Simulation summary

With r2SCAN+rVV10, we obtain for potassium strontium arsenide (KSrAs) (#62) a magnetic moment of 0.00 μB per formula unit. Calculations on intermetallic HfFe₄Al₈ (#139) with r2SCAN yield a magnetic moment of 6.12 μB per formula unit. With r2SCAN, we obtain for barium magnesium iridium oxide (Ba₅MgIr₄O₁₈) (#1) a total spin moment per formula unit of 0.00 μB. Calculations on nickel chromium aluminum oxide (NiCrAlO₄) (#74) with PBE+U yield a net moment of 0.00 μB/formula unit. With r2SCAN, we obtain for scandium zirconium nitride (Sc₆ZrN₇) (#166) a net moment per formula unit of 0.00 μB. Calculations on VWSe2Te2 (P3m1) with MS-PBEl (remark: another spin order may be lower) yield a net magnetic moment of 0.99 μB/formula unit. With HSE06, we obtain for Rh3NiGa2 (P-3m1) a net moment of 1.86 μB/formula unit. With HSE06, we obtain for calcium cobalt oxide (CaCo₂O₃) (#65) (remark: doubtful: the run may have ended in a false, metastable or unconverged electronic or spin state; another spin order may be lower) a magnetic moment of 3.6 μB per formula unit. Calculations on ruthenium bismuth aluminum oxide (RuBi₂AlO₆) (#148) with BEEF-vdW (remark: another spin order may be lower) yield a net moment of 1.0 μB/formula unit. With r2SCAN, we obtain for calcium palladium germanide (CaPd₃Ge₂) (#191) a net magnetic moment per formula unit of 0.00 μB. Calculations on gallium vanadium oxide (GaVO₄) (#82) with r2SCAN yield a net moment of 0.00 μB/formula unit. Calculations on cesium rubidium osmium oxide (Cs₂RbOsO₄) (#5) with r2SCAN yield a magnetic moment per formula unit of 1.00 μB. With r2SCAN, we obtain for manganese arsenide (MnAs) (#225) a net magnetic moment of 4.0 μB/formula unit. Calculations on intermetallic Nb₂Co₃Ru₃ (#47) with r2SCAN yield a net magnetic moment of 0.00 μB/formula unit. Calculations on CoAsO₄ (#109) with r2SCAN+U yield a total spin moment per formula unit of 0.00 μB. With r2SCAN+rVV10, we obtain for lithium strontium bromide (Li₂SrBr₄) (#12) a net magnetic moment per formula unit of 0.00 μB.